{"compound": "La2Bi4O9", "space_group": "#5", "method": "r2SCAN+rVV10", "net magnetic moment [μB per atom]": 0.00}
{"compound": "FePtInO5", "space_group": "Pbam", "method": "r2SCAN+U", "net magnetic moment [μB per atom]": 0.00}